Compound & Space group & Method & Result \\
\hline
Cr1 F6 Hg1 Mo1 & P$\bar{3}$1c & r2SCAN+U & absolute value of the nuclear quadrupole coupling constant of molybdenum 2.38 MHz; highest Mo NQR frequency 0.715 MHz; main component V$_{zz}$ of the EFG tensor at F -8.23 ×10²¹ V/m²; η$_Q$(F) 0.90 \\
ordered Hf$_{0.5}$Ti$_{0.5}$P & P6$_3$mc & r2SCAN & absolute value of the nuclear quadrupole coupling constant of titanium 11.9 MHz; highest Ti NQR frequency 2.54 MHz \\
MgMoPoO6 & P21212 & r2SCAN+rVV10 & absolute value of the nuclear quadrupole coupling constant of molybdenum 6.24 MHz; highest Mo NQR frequency 1.85 MHz; main component V$_{zz}$ of the EFG tensor at Po 81.9 ×10²¹ V/m²; η$_Q$(Po) 0.95 \\
C$_{10}$H$_{28}$Cl$_2$N$_2$O$_2$S$_2$ & P$\bar{1}$ & r2SCAN+rVV10 & absolute value of the nuclear quadrupole coupling constant of nitrogen 1.06 MHz; highest N NQR frequency 0.926 MHz; main component V$_{zz}$ of the EFG tensor at S -20.0 ×10²¹ V/m²; η$_Q$(S) 0.35; absolute value of the nuclear quadrupole coupling constant of sulfur 33.6 MHz; highest S NQR frequency 17.2 MHz \\
Mo2 Nd1 O8 Rb1 & Pbcn & r2SCAN & absolute value of the nuclear quadrupole coupling constant of molybdenum 4.37 MHz; highest Mo NQR frequency 1.29 MHz \\
F8 La1 Sr2 & Immm & r2SCAN & absolute value of the nuclear quadrupole coupling constant of lanthanum 84.9 MHz; highest La NQR frequency 18.0 MHz \\
BaCaCuF7 & P21/c & r2SCAN & absolute value of the nuclear quadrupole coupling constant of calcium 3.19 MHz; highest Ca NQR frequency 0.680 MHz; main component V$_{zz}$ of the EFG tensor at Cu -2.90 ×10²¹ V/m²; η$_Q$(Cu) 0.05; absolute value of the nuclear quadrupole coupling constant of copper 15.4 MHz; highest Cu NQR frequency 7.73 MHz \\
As1 Ge2 Rh5 & Pbam & r2SCAN & absolute value of the nuclear quadrupole coupling constant of arsenic 85.5 MHz; highest As NQR frequency 42.7 MHz \\
NiCr$_2$O$_4$ (nickel(II) chromite) & I4$_1$/amd & r2SCAN+U & absolute value of the nuclear quadrupole coupling constant of chromium 5.85 MHz; highest Cr NQR frequency 2.97 MHz; main component V$_{zz}$ of the EFG tensor at O 2.17 ×10²¹ V/m²; η$_Q$(O) 0.31; absolute value of the nuclear quadrupole coupling constant of oxygen 1.34 MHz; highest O NQR frequency 0.395 MHz \\
Zr3Co2PtAl3 & P-62m & r2SCAN & absolute value of the nuclear quadrupole coupling constant of cobalt 99.7 MHz; highest Co NQR frequency 21.4 MHz; main component V$_{zz}$ of the EFG tensor at Al 1.26 ×10²¹ V/m²; η$_Q$(Al) 0.12; absolute value of the nuclear quadrupole coupling constant of aluminum 4.46 MHz; highest Al NQR frequency 1.33 MHz \\
Ge2 Mg1 Mn2 Zr1 & P4mm & r2SCAN & absolute value of the nuclear quadrupole coupling constant of zirconium 21.1 MHz; highest Zr NQR frequency 6.32 MHz; main component V$_{zz}$ of the EFG tensor at Mn -2.07 ×10²¹ V/m²; η$_Q$(Mn) 0.22; absolute value of the nuclear quadrupole coupling constant of manganese 16.5 MHz; highest Mn NQR frequency 4.90 MHz \\
BiMnO$_3$ (bismuth manganese trioxide) & Pnma & r2SCAN+U & absolute value of the nuclear quadrupole coupling constant of manganese 10.3 MHz; highest Mn NQR frequency 2.84 MHz \\
K2 S2 Se1 Ti1 & Cmcm & r2SCAN+rVV10 & absolute value of the nuclear quadrupole coupling constant of titanium 13.0 MHz; highest Ti NQR frequency 2.63 MHz; main component V$_{zz}$ of the EFG tensor at Se 1.21 ×10²¹ V/m²; η$_Q$(Se) 0.91; main component V$_{zz}$ of the EFG tensor at S -1.91 ×10²¹ V/m²; η$_Q$(S) 0.81 \\
Ga3 La2 Pd1 Zn4 & P$\bar{4}$m2 & r2SCAN & absolute value of the nuclear quadrupole coupling constant of palladium 158 MHz; highest Pd NQR frequency 47.5 MHz \\
In3 Rh2 Ti1 Zr2 & Amm2 & r2SCAN & absolute value of the nuclear quadrupole coupling constant of titanium 20.4 MHz; highest Ti NQR frequency 4.32 MHz; main component V$_{zz}$ of the EFG tensor at Rh 9.83 ×10²¹ V/m²; η$_Q$(Rh) 0.15 \\
Bi1 La3 O14 Sn4 & R$\bar{3}$m & r2SCAN & absolute value of the nuclear quadrupole coupling constant of bismuth 266 MHz; highest Bi NQR frequency 44.3 MHz \\